Simulation summary

According to GGA-PBE, AgPdZn2 (P2/m, monoclinic) has a unit cell volume (Z = 1) of 61.85 Å³ and a volume per atom of 15.46 Å³.
According to GGA-PBE, In2Al5BN8 (P3m1, trigonal) has a unit cell volume (Z = 1) of 181.5 Å³.
According to MS1, RuCuGa2 (P4/mmm, tetragonal) has a unit cell volume (4 atoms) of 52.94 Å³.
According to vdW-DF3-opt2, Pt2ZrS4Te2 (P3m1, trigonal) has a unit cell volume of 193.8 Å³, a number of atoms in the cell of 9 and a volume per atom of 21.53 Å³.
According to r²SCAN, Na2Cu2TeO6 (C2/m, monoclinic) has a unit cell volume of 269.7 Å³, a number of formula units Z of 2 and a volume per atom of 12.26 Å³.
According to PBE+U, CaMg2Fe2O5 (Cm, monoclinic) has a unit cell volume (Z = 2) of 217.8 Å³.
At the r²SCAN level, LaB9 (P-3m1, trigonal) shows a unit cell volume (20 atoms) of 215.0 Å³.
At the r2SCAN+rVV10 level, CuIn2AsS2 (I-4m2, tetragonal) shows a unit cell volume of 278.9 Å³ and a number of formula units Z of 2.
At the optPBE-vdW level, BiFe2AlO6 (P4/mmm, tetragonal) shows a unit cell volume of 110.0 Å³ and a number of atoms in the cell of 10.
At the GGA-PBEsol level, Sr2MgS3 (P-3m1, trigonal) shows a unit cell volume (Z = 1) of 140.1 Å³.
At the r²SCAN level, SrAlGaTe4 (I222, orthorhombic) shows a unit cell volume of 471.6 Å³ and a number of formula units Z of 2.
At the r²SCAN level, BeCdGe2Bi4 (I-4, tetragonal) shows a unit cell volume of 502.4 Å³ and a number of atoms in the cell of 16.